Cu2RuTe3 (Cm, monoclinic) was studied in r²SCAN+rVV10, where its volume of the unit cell (144 atoms) equals 2953 Å³.